We ran r2SCAN+rVV10 on C9H10ClNO2 in P-1 and found that its electrons per atom (filled shells, C 2p) is 2.7, its band centre from the valence band top (filled shells, C 2p) is -5.25 eV, its electrons per atom (filled shells, H 1s) is 0.6, its band centre from the valence band top (filled shells, H 1s) is -6.47 eV, its electrons per atom (filled shells, O 2p) is 4.9 and its band centre from the valence band top (filled shells, O 2p) is -4.62 eV.
We ran r²SCAN on Pd5Te7 in C2/m and found that its electrons per atom (filled shells, Pd 4d) is 9.2, its band centre from the Fermi level (filled shells, Pd 4d) is -3.17 eV, its electrons per atom (filled shells, Te 5s) is 1.8, its band centre from the Fermi level (filled shells, Te 5s) is -11.64 eV, its electrons per atom (filled shells, Te 5p) is 4.1 and its band centre from the Fermi level (filled shells, Te 5p) is -3.40 eV.
We ran r²SCAN on IrCu7Zn3 in Cm and found that its electrons per atom (filled shells, Ir 5d) is 8.4, its band centre from the Fermi level (filled shells, Ir 5d) is -2.76 eV, its electrons per atom (filled shells, Cu 3d) is 9.8, its band centre from the Fermi level (filled shells, Cu 3d) is -3.10 eV, its electrons per atom (filled shells, Zn 3d) is 10 and its band centre from the Fermi level (filled shells, Zn 3d) is -7.60 eV.
We ran r2SCAN+U on CdCoTeO6 in P-31c and found that its electrons per atom (filled shells, Te 5p) is 1.2, its band centre from the valence band top (filled shells, Te 5p) is -5.29 eV, its electrons per atom (filled shells, O 2p) is 5.0 and its band centre from the valence band top (filled shells, O 2p) is -2.67 eV.
We ran r²SCAN on La2Pd4As3Te in P-4m2 and found that its electrons per atom (filled shells, La 5d) is 2.0, its band centre from the Fermi level (filled shells, La 5d) is -2.77 eV, its electrons per atom (filled shells, La 4f) is 0.2, its band centre from the Fermi level (filled shells, La 4f) is -1.86 eV, its electrons per atom (filled shells, Pd 4d) is 9.2 and its band centre from the Fermi level (filled shells, Pd 4d) is -3.52 eV.
When Ti6InSi in P-6m2 is calculated with r²SCAN, the electrons per atom (filled shells, Si 3p) is 3.3 and the band centre from the Fermi level (filled shells, Si 3p) is -3.20 eV.
When LaNiSi in P21/c is calculated with r²SCAN, the electrons per atom (filled shells, Si 3p) is 3.0 and the band centre from the Fermi level (filled shells, Si 3p) is -2.92 eV.
We ran r²SCAN on BiInO4 in P2/c and found that its electrons per atom (filled shells, Bi 6s) is 1.0, its band centre from the valence band top (filled shells, Bi 6s) is -8.58 eV, its electrons per atom (filled shells, Bi 6p) is 1.1, its band centre from the valence band top (filled shells, Bi 6p) is -3.73 eV, its electrons per atom (filled shells, In 5s) is 0.5 and its band centre from the valence band top (filled shells, In 5s) is -4.63 eV.